DFT results

* glassy Hf$_{0.5}$Al$_{0.26}$Zr$_{0.15}$La$_{0.09}$O$_{1.09}$N$_{0.49}$: r2SCAN meta-GGA (remark: a learned potential made the glass) ε$_{s}$ 20.278
* glassy 44.4In$_{2}$O$_{3}$-38.7SnO$_{2}$-16.9Ga$_{2}$O$_{3}$ (mol%): r2SCAN meta-GGA (remark: a learned potential made the glass) ε$_{s}$ 14.138